Calculated properties

cubic perovskite BaNbO3 [Pm-3m] was studied in DFT (PBEsol), where its volume of the conventional unit cell (5 atoms) equals 67.58 Å³.